Simulation summary

Crystal & Space group & Method & Result \\
\hline
rhombohedral HfSnO3 & R3m & PBEsol & directionally averaged hole effective mass (harmonic mean) 0.907 m₀; polycrystalline shear modulus in the Voigt-Reuss-Hill approximation 54.10 GPa; Hill Young's modulus EH 142.4 GPa; highest Γ-point phonon frequency of the simulation cell 792.0 cm-1; VRH Poisson's ratio 0.316; polycrystalline longitudinal sound velocity 4.990 km s⁻¹ \\
orthorhombic BaRa3O4 & Cmmm & HSE06 & average volume per atom 22.8 Å3/atom \\
Na2TlBr5 & Cmcm & r2SCAN+rVV10 & E above hull 58 meV per atom; cohesion energy 2.63 eV per atom; density ρ 4.04 g/cm^3; formation energy E_f calculated with spin–orbit coupling (SOC) -1.121 eV per atom \\
Ba2Pd4BiAs3 & P-4m2 & r²SCAN & R at λ = 450 nm 25 %; R at λ = 550 nm 39 %; R at λ = 633 nm 58 %; R at λ = 650 nm 60 % \\